Simulation summary

Crystal & Symmetry & Method & Remark & Result \\
\hline
monoclinic Ta3B & P2/m & r2SCAN & - & total magnetic moment per formula unit 0.00 μB \\
orthorhombic GdBO3 & Pnma & PBE & - & net magnetisation per formula unit 0.00 μB \\
rhombohedral LiFeO2 & R3m & r2SCAN+rVV10 & not the ground state & total spin moment 5.0 μB per formula unit \\
cubic Cs2LiLaH6 & Fm-3m & r2SCAN & - & magnetic moment 0.00 μB per formula unit \\
Ti3IrB4 & Pmmm & r2SCAN & - & net moment per formula unit 0.00 μB \\
hexagonal Cu2Cr3NbO8 & P63mc & PBE+U & another spin order may be lower & total magnetic moment 9.00 μB per formula unit \\
Ho3HfRh4 & P4/mmm & r2SCAN & 4f moments left out & magnetic moment 0.00 μB per formula unit \\
monoclinic Cr5Te6Se2 & C2/m & PBEsol & - & net magnetisation per formula unit 14.19 μB \\
Sr2LuYAl2Ti2O12 & P1 & r2SCAN & - & net moment 0.00 μB/formula unit \\
tetragonal Th2SiN2 & I4/mmm & r2SCAN & the magnetic order is undecided & net magnetisation per formula unit 0.00 μB \\
orthorhombic CaLaFeO4 & Cmc21 & r2SCAN+U & - & total magnetic moment 0.00 μB/formula unit \\
monoclinic Pb4HgS5 & C2/m & r2SCAN+rVV10 & - & magnetic moment 0.00 μB per formula unit \\